r2SCAN+rVV10 predicts that FeAuTe$_{4}$ (C2/m) has an iron electric field gradient (V$_{zz}$) of 12.2 ×10²¹ V/m² and an EFG asymmetry parameter η at the Fe site of 0.24.
r2SCAN with HSE06 band edges predicts that a Mg$_\text{Bi}$ center in Bi$_{2}$O$_{2}$(SO$_{4}$) (C2/c) has a N$_{unpaired}$ (q = +2) of 1, a N$_{unpaired}$ (q = +1) of 0.00 and a N$_{unpaired}$ (q = -1) of 0.00.
r2SCAN meta-GGA predicts that HfTi$_{2}$NbN$_{4}$ (P2/m) has a plasma energy of 6.98 eV, a v$_{F}$,rms of 6.86 ×10⁵ m/s, an electrical resistivity times electron MFP of 7.22 ×10⁻¹⁶ Ω m², a plasma frequency along the direction where it is lowest of 6.19 eV, a maximum Drude plasma frequency of 7.52 eV and a resistivity–mean free path product along the best axis of 6.38 ×10⁻¹⁶ Ω m².
r2SCAN meta-GGA gives La$_{3}$NiPd$_{2}$Sn$_{3}$ (P$\bar{6}$2m) a √⟨u²⟩ per Cartesian component for La at 298 K of 0.085 Å, a √⟨u²⟩ per Cartesian component for Ni at 298 K of 0.100 Å, a √⟨u²⟩ per Cartesian component for Pd at 298 K of 0.104 Å and a √⟨u²⟩ per Cartesian component for Sn at 298 K of 0.084 Å.